Simulation summary

formula  space group  theory  net spin moment [μ_B/atom]
Nb$_2$Co$_3$NiSi$_4$  C222, #21  PBEsol  0.03